First-principles data

crystal	symmetry	method	average Bader charge of Li [e]	average Bader charge of Si [e]	average Bader charge of B [e]
LiSi2B	No. 137	r2SCAN	0.88	0.66	-2.19